## monoclinic CaTe2F10 [#15]
r2SCAN+rVV10 results
single-layer ionization energy (IE): 8.33 eV
single-layer electron affinity: 2.74 eV
vertical distance between the top and bottom atoms of a layer: 7.00 Å
bulk layer spacing d: 8.17 Å
shortest interlayer contact distance d_min: 2.65 Å